We ran DFT-r2SCAN on SnNi16Y6Ge6 in Fm-3m and found that its net magnetic moment is 0.00 μB/formula unit.

When HfWO4 in P-1 is calculated with DFT-r2SCAN, the net magnetic moment is 0.00 μB/formula unit.

We ran DFT-r2SCAN on Cu8Ir in I4/mmm and found that its net magnetic moment is 0.00 μB/formula unit.

We ran r2SCAN+U on CuCoSe2O6 in P2_1/c (remark: the magnetic order is undecided) and found that its net magnetic moment is 2.0 μB/formula unit.